hybrid DFT (HSE06) predicts that the N_O-N_O associate in zircon (ZrSiO₄) (remark: shallow levels aren't counted) has a lowest stable charge state of -2 e.
SevenNet-0 (machine-learned potential) gives Ba2 Mn1 Se6 Ti1 (P-3m1) (remark: not the ground state) a mean atomic volume of 26.7 Å^3/atom.
GW (G₀W₀@r2SCAN) gives orthorhombic lithium superoxide a quasiparticle weight at the valence band maximum of 0.64 and a quasiparticle residue at the bottom of the conduction band of 0.62.
DFT (r2SCAN) predicts that Ni5 Sb1 Sc1 (P4/mmm) has a C_abs/V of a small sphere in water (400–700 nm) of 15 μm²/μm³ and a C_abs/V of a small sphere in water (700–1350 nm) of 2.8 μm²/μm³.
DFT (r2SCAN) predicts that Ti6Ir7Ga16 (Fm-3m) has a D_calc of 10.2 g/cc.
In the lab, Tb (P63/mmc) shows an ordered moment of 9.5 μB (hcp, for Tb, neutron diffraction). rev-vdW-DF2 gives hexagonal close-packed terbium (remark: 4f moments left out) a Tb spin moment of 0.00 Bohr magnetons.
EV93 gives Pb3CdSeTe3 (Amm2) an average electron effective mass of 0.22 m_e.
DFT (r2SCAN) predicts that MgCd2ZnO4 (Imma) has a ΔEf of -1.70 eV/atom.
DFT (r2SCAN) predicts that Ga4 Pr9 (I4/m) has a partial DOS of Pr 5d states at EF per eV and Pr atom of 0.92, a partial DOS of Ga 4s states at EF per eV and Ga atom of 0.022 and a partial DOS of Ga 4p states at EF per eV and Ga atom of 0.30.
DFT (r2SCAN) gives Fe3 Mn1 Mo2 (P6₃/mmc) a partial DOS of Mo 4d states at EF per eV and Mo atom of 0.88, a partial DOS of Mn 3d states at EF per eV and Mn atom of 0.57 and a partial DOS of Fe 3d states at EF per eV and Fe atom of 0.66.
r2SCAN+rVV10 gives Ca1 Sb2 Sn2 (Cmcm) an average Bader volume of Ca of 14.8 Å3, an average Bader volume of Sn of 27.6 Å3 and an average Bader volume of Sb of 35.1 Å3.
DD-RSH-CAM predicts that the point defect Zr_Tb in Ba1 S4 Tb2 (Pnma) (4c (0.08, 0.25, 0.9)) (remark: further charges may be stable; 4f levels left out) has a trap level Et − Ev (+/0) of 2.74 eV and a trap depth Ec − Et (+/0) of 0.30 eV.
hybrid DFT (HSE06) gives Er1 O2 Se1 Tm1 (P2₁/m) (remark: 4f levels left out) a theoretical energy band gap of 3.79 eV.
DFT (r2SCAN) predicts that Ba3 In1 Zn2 (P4/mmm) has a plasma energy of 4.00 eV, a root-mean-square Fermi velocity of 5.64 ×10⁵ m/s, a ρ0 × λ of 18.2 ×10⁻¹⁶ Ω m², a ħω_p,min of 3.63 eV, a maximum Drude plasma frequency of 4.17 eV and a product of resistivity and electron mean free path along the most favourable axis of 16.2 ×10⁻¹⁶ Ω m².
DFT (LDA) gives a nanosheet of vanadium(III) oxychloride (VOCl) a near-Fermi-level density of states (DOS, window half-width ≈ 0.2 eV) of 1.004 states/eV per atom, a spin polarization near the Fermi level of 100 % and a largest local magnetic moment (spin contribution) of 1.665 Bohr magnetons.
DFT (r2SCAN) predicts that Ca3 Ga3 Ge2 Pd1 (P-62m) (biaxial ε∥ = +1%, (0001) plane) has a near-Fermi-level density of states (DOS, window half-width ≈ 0.2 eV) of 0.300 states/eV per atom, an energy difference ΔE with respect to the unstrained lattice of 1.279 meV atom⁻¹ and a direction-averaged in-plane stress σip (positive for tension) of 1.184 GPa.
r2SCAN with HSE06 band edges predicts that the point defect Mo_V in Ba1 H2 O10 V2 Zn3 (R-3m) (remark: further charges may be stable; By its imaginary polar vibration the perfect crystal would distort at 0 K, and these numbers are for the undistorted form) has a number of singly occupied orbitals in the +1 charge state of 0.00 and a number of singly occupied orbitals in the 0 charge state of 1.
DFT (r2SCAN) predicts that thallium(I) iodate (TlIO₃) (R3m) has a mean net atomic charge of Tl from Bader analysis of 0.82 e, a mean net atomic charge of I from Bader analysis of 2.67 e and a mean net atomic charge of O from Bader analysis of -1.16 e.
BEEF-vdW gives C1 Ga3 (R-3m) a near-Fermi-level density of states (DOS, window half-width ≈ 0.2 eV) of 0.315 states/eV per atom and a mean Fermi speed of 8.733 10⁵ m/s.
r2SCAN+rVV10 shifted to the HSE06 gap predicts that Ag2 Br6 Hg1 Sr1 (R3) has a theoretical energy difference ΔE (absorption onset minus band gap) of 0.48 eV, a direct absorption edge (α = 10 μm⁻¹) of 3.47 eV, an α_direct at λ = 589 nm of 0.00 per μm and a photovoltaic efficiency limit of a 0.5 μm film from direct optical transitions of 11.6 %.
r2SCAN+rVV10 gives Ca1 Te4 Y2 (Cmcm) a ΔE(VB1–VB2) of 0.13 eV.
DFT (r2SCAN) gives Ti5Fe4Co (P4/mmm) a ρλ along the worst axis of 16.3 ×10⁻¹⁶ Ω m² and a transport spin polarization Pt of 23 %.
hybrid DFT (HSE06) predicts that a Pt5 Sc1 Zn4(110) slab (P4/mmm) (slab thickness = 4.1 Å) (remark: doubtful) has a work function Φ of 4.47 eV.
DFT-PBEsol gives Ba2 O6 Ru1 Tl1 (Fm-3m) (remark: not the ground state) a lowest q = 0 optical phonon frequency ν_opt (minus sign if imaginary) of -141.0 cm⁻¹.